According to PBEsol, MgCd2ZnO4 (Pm) has a cell volume V of 110.2 Å³, a number of atoms in the cell of 8 and a volume per atom of 13.78 Å³.
According to PET-OMAD-S+D3(BJ) (machine-learned potential), TiSnI8 (P2) has a cell volume V of 341.2 Å³ and a number of formula units Z of 1.
At the PBEsol level, Mn5RbS8 (C2/m) shows a cell volume V of 452.4 Å³, a number of atoms in the cell of 28 and a volume per atom of 16.16 Å³.
According to GFN1-xTB (tight binding), Ga4P3As (R3m) has a cell volume V (hexagonal axes) of 548.0 Å³ and a number of formula units Z of 3.
At the r²SCAN level, Cd3ZnO8 (R-3) shows a cell volume V (hexagonal axes) of 421.2 Å³ and a number of formula units Z of 3.
At the r2SCAN+rVV10 level, Mo3InTe3 (P63/m) shows a cell volume V (Z = 2) of 354.8 Å³.
At the r2SCAN+rVV10 level, Cd3Tl2Sb3 (C2/m) shows a cell volume V (Z = 4) of 933.4 Å³.
At the r²SCAN level, ScInN2 (P3m1) shows a cell volume V of 118.9 Å³ and a number of atoms in the cell of 8.
According to PBEsol, L10-ordered AuFe has a cell volume V (Z = 1) of 28.87 Å³.
At the r2SCAN+U+rVV10 level, VReOF5·4H2O (P21) shows a cell volume V (40 atoms) of 358.0 Å³.
According to PET-OMat-S (machine-learned potential), La3PSe2 (Immm) has a cell volume V (Z = 2) of 337.9 Å³ and a volume per atom of 28.16 Å³.
According to r²SCAN, Pb3TlPd2 (Fmm2) has a cell volume V (Z = 4) of 559.0 Å³ and a volume per atom of 23.29 Å³.
At the LDA level, CuBO2 (I-42d) shows a cell volume V (Z = 4) of 124.7 Å³.
According to r²SCAN, Li2Hg3 (P4/mbm) has a cell volume V of 197.3 Å³, a number of formula units Z of 2 and a volume per atom of 19.73 Å³.
At the MACE-MPA-0 (machine-learned potential) level, Ni4RuTa (F-43m) shows a cell volume V of 296.4 Å³ and a number of formula units Z of 4.
At the r2SCAN+rVV10 level, TmAgRbCl5 (C2/c) shows a cell volume V of 929.3 Å³ and a number of formula units Z of 4.
At the r²SCAN level, zinc-blende CdSe (F-43m) shows a cell volume V (Z = 4) of 230.8 Å³.
At the PET-OMat-S (machine-learned potential) level, skutterudite rhodium triantimonide shows a cell volume V of 822.0 Å³ and a number of atoms in the cell of 32.
At the r2SCAN+rVV10 level, Tc2AcNaO6 (Pmma) shows a cell volume V (Z = 2) of 246.2 Å³.
According to r2SCAN+U, NiFe(BO3)2 (R-3) has a cell volume V (hexagonal axes) of 263.7 Å³, a number of atoms in the cell of 30 and a volume per atom of 8.790 Å³.
According to r²SCAN, ZnReSc (P3m1) has a cell volume V of 202.4 Å³, a number of atoms in the cell of 12 and a volume per atom of 16.87 Å³.
At the r²SCAN level, cuprous fluoride (Fm-3m) shows a cell volume V (8 atoms) of 90.80 Å³.
According to r²SCAN, Sc7In2B10Sb (P3m1) has a cell volume V of 266.8 Å³ and a number of formula units Z of 1.
According to PET-OMat-S (machine-learned potential), Pt2GeSi (P21/m) has a cell volume V of 128.8 Å³ and a number of formula units Z of 2.